Calculated properties

orthorhombic Ba$_2$Ge$_2$Se$_5$ in Pnma, #62
functional: r2SCAN+rVV10
average Bader volume per Ba atom: 27.5 Å3
average Bader volume per Ge atom: 18.1 Å3
average Bader volume per Se atom: 34.7 Å3

tetragonal CuAlCo$_4$Ti$_2$ in P4/mmm, #123, external pressure of 10 GPa
functional: PET-OMat-S (machine-learned potential)
V/N: 11.5 Å³/atom

monoclinic SrSbO$_3$ in P2$_1$/c, #14
functional: r2SCAN + spin-orbit coupling
r2SCAN-calculated gap including spin-orbit effects: 1.44 eV

monoclinic titanium orthosilicate in P2/c, #13
functional: rVV10
remark: doubtful: it includes the strain energy of another functional's geometry
formation enthalpy: -2.94 eV/atom

hexagonal Ce$_3$NaGeS$_7$ in P6$_3$, #173
functional: r2SCAN
spontaneous magnetization: 0.13 T

monoclinic Ca$_5$SrTe$_6$ in C2/m, #12
functional: r2SCAN + spin-orbit coupling
SO split-off energy: 0.87 eV
hole-band spin splitting: 0.00 meV
coefficient α of the SOC-induced valence-band spin splitting: 0.00 eV Å
conduction-electron spin splitting: 0.00 meV
spin-splitting parameter α of the conduction band: 0.00 eV Å

orthorhombic FeMn$_5$ in Cmmm, #65
functional: PBEsol
remark: doubtful
lowest ω$_{opt}$(Γ) (< 0 if imaginary): 162.1 cm-1

orthorhombic Ba$_4$SrCaN$_2$Bi$_2$ in Cmmm, #65
functional: HSE12
theoretical bandgap: 0.46 eV